First-principles data

Task: estimate the r2SCAN result for Pa2ScNiS5 [Cmc2_1, No. 36].
Answer: cell volume 671.8 Å³, number of atoms in the cell 36 and volume per atom 18.66 Å³

Q: What does HSE06 give for GaNiCoTa [F-43m, No. 216] (remark: doubtful: a missing or small moment may come from starting with too little spin, or none)?
A: The unit-cell volume is 205.0 Å³ and the number of formula units Z is 4.

Q: What does r2SCAN give for Sc2HfCo3 [P4/mmm]?
A: The cell volume V is 93.75 Å³ and the number of formula units Z is 1.

Task: estimate the r2SCAN result for SnCrO4 [P2_13, No. 198].
Answer: volume of the conventional unit cell (Z = 4) 347.4 Å³

Q: What does r2SCAN+rVV10 give for Al2BaSe4 [P4/nbm, No. 125]?
A: The cell volume is 398.6 Å³, the number of formula units Z is 2 and the volume per atom is 28.47 Å³.

Task: estimate the PET-MAD-S 1.6 (machine-learned potential) result for GaAl3Pt4Mg2 [Pmm2, No. 25].
Answer: volume of the conventional unit cell (10 atoms) 167.0 Å³ and volume per atom 16.70 Å³

Task: estimate the PBE result for CuAu-type GaInP2.
Answer: unit-cell volume 94.18 Å³ and number of formula units Z 1

Task: estimate the GAM result for V2MgB6 [P6/mmm, No. 191].
Answer: conventional cell volume (Z = 1) 69.26 Å³